Calculated properties

With MACE-MPA-0 (machine-learned potential), we obtain for Zr2TiSiO8 [I-4m2] a cell volume of 289.7 Å³ and a number of atoms in the cell of 24.

Calculations on TaMoC [C2/m] with DFT-LDA yield a cell volume (Z = 4) of 152.5 Å³.

Calculations on KLaSn2O6 [Imm2] with r²SCAN+D3(BJ) yield a cell volume of 263.3 Å³ and a number of atoms in the cell of 20.

With r2SCAN meta-GGA, we obtain for Cd<sub>2</sub>Si<sub>2</sub>PSb<sub>3</sub> [C2] a cell volume of 444.4 Å³ and a number of formula units Z of 2.

Calculations on NbTi<sub>3</sub>Ge<sub>2</sub> [I4mm] with vdW-DF3-opt2 yield a cell volume of 192.5 Å³ and a number of atoms in the cell of 12.

Calculations on ThPa3Co4Sn4 [P-62m] with r2SCAN meta-GGA yield a cell volume (Z = 3) of 718.6 Å³ and a volume per atom of 19.96 Å³.

With r2SCAN meta-GGA, we obtain for LaBe<sub>2</sub>H<sub>7</sub> [P2<sub>1</sub>/m] a cell volume of 173.4 Å³ and a number of formula units Z of 2.

With SevenNet-0 (machine-learned potential), we obtain for La<sub>2</sub>YLuO<sub>6</sub> [Pm] a cell volume of 149.3 Å³ and a number of formula units Z of 1.